Computed values

Crystal & Space group & Functional & Result \\
\hline
Zn$_{2}$NaCs$_{3}$F$_{8}$ & P$\bar{3}$m1 & r²SCAN & cell volume (14 atoms) 270.1 Å³; volume per atom 19.29 Å³ \\
SrZrO3 & R-3c & r²SCAN & volume of the unit cell (hexagonal axes, Z = 6) 419.7 Å³; volume per atom 13.99 Å³ \\
PrIr3Ga2 & P6/mmm & r²SCAN & cell volume (6 atoms) 105.0 Å³ \\
ZnHg$_{3}$Se$_{4}$ & Amm2 & PBEsol & unit cell volume 434.4 Å³; number of atoms in the cell 16 \\
Al$_{4}$CuAg$_{2}$Ir & P3m1 & PET-OMat-S (machine-learned potential) & unit cell volume 128.3 Å³; number of formula units Z 1 \\
BeHg$_{4}$Te$_{5}$ & I$\bar{4}$ & r2SCAN+rVV10 & unit-cell volume 635.2 Å³; number of atoms in the cell 20 \\
YBaLiCl$_{6}$ & P$\bar{3}$1c & r2SCAN+rVV10 & cell volume V (18 atoms) 515.5 Å³; volume per atom 28.64 Å³ \\
Rh$_{4}$TiHf$_{5}$ & P4/mmm & r²SCAN & conventional cell volume 175.3 Å³; number of atoms in the cell 10 \\
FeB2 & Pnma & r²SCAN & cell volume V 84.96 Å³; number of atoms in the cell 12 \\
MnVTiC & I4mm & r²SCAN & unit-cell volume 94.56 Å³; number of formula units Z 2 \\
LiCd2InTe3Se & Cm & HSE06 & unit cell volume (16 atoms) 519.7 Å³ \\
V3Re4Mn & Im-3m & r²SCAN & conventional cell volume 219.8 Å³; number of atoms in the cell 16 \\
La$_{2}$Sb & I4/mmm & r2SCAN+rVV10 & cell volume V (6 atoms) 185.8 Å³; volume per atom 30.96 Å³ \\
SnHg$_{3}$O$_{2}$F$_{6}$ & R$\bar{3}$m & B3LYP & unit cell volume (hexagonal axes, 36 atoms) 586.1 Å³ \\
GaCoFe & P3m1 & LDA & unit cell volume (6 atoms) 65.34 Å³; volume per atom 10.89 Å³ \\
LuSI & Pmmn & r2SCAN+D4 & unit cell volume (Z = 2) 197.3 Å³; volume per atom 32.89 Å³ \\
YTeH & C2/m & r2SCAN+rVV10 & cell volume (12 atoms) 385.0 Å³ \\
Pd$_{3}$LaS$_{4}$ & Pm$\bar{3}$n & r²SCAN & cell volume V (16 atoms) 309.9 Å³ \\
Sn$_{2}$Si$_{3}$ & Imm2 & PBEsol & unit cell volume (20 atoms) 505.9 Å³; volume per atom 25.29 Å³ \\
Ba2SnTiO6 & P4mm & PBE & conventional cell volume (Z = 1) 140.9 Å³ \\
GaYCl$_{4}$ & C2/m & LDA & unit cell volume 311.8 Å³; number of atoms in the cell 12 \\
CoSb$_{2}$O$_{3}$Br$_{2}$ & P$\bar{1}$ & r2SCAN+U+rVV10 & cell volume V (16 atoms) 324.3 Å³; volume per atom 20.27 Å³ \\
GaAlN2 & R-3m & r²SCAN & volume of the conventional unit cell (hexagonal axes) 105.9 Å³; number of atoms in the cell 12 \\
Cr$_{2}$SbTe & P$\bar{6}$m2 & PET-OMat-S (machine-learned potential) & cell volume 87.27 Å³; number of atoms in the cell 4 \\